DFT-HSE06 gives Heusler MnCo<sub>2</sub>Sn (shear strain of +3.38% between the [110] and [001] directions) (remark: doubtful) a lowest zone-centre optic mode frequency (negative when imaginary) of 146.1 cm-1.